Task: estimate the PET-MAD-S 1.6 (machine-learned potential) result for zinc-blende cadmium selenide.
Answer: unit cell volume 230.9 Å³ and number of formula units Z 4

Task: estimate the DFT-PBE result for Ba$_2$CrMnO$_6$ (P$\bar{3}$m1, No. 164).
Answer: unit cell volume 138.7 Å³, number of formula units Z 1 and volume per atom 13.87 Å³

Task: estimate the DFT-HSE06 result for Li$_2$FeSiO$_4$ (lithium iron silicate) (P2$_1$, No. 4).
Answer: unit cell volume 167.5 Å³ and number of atoms in the cell 16

Task: estimate the DFT-r2SCAN result for ScTcGe$_2$ (Immm, No. 71).
Answer: volume of the unit cell (48 atoms) 795.4 Å³ and volume per atom 16.57 Å³